Simulation summary

Task: estimate the DFT-r2SCAN result for CuMgRhF6 [P42nm].
Answer: formation energy from the elements -2.32 eV atom⁻¹

Q: What does DFT-r2SCAN give for orthorhombic TiNi6Al6 [Immm, no. 71]?
A: The formation energy from the elements is -0.56 eV atom⁻¹.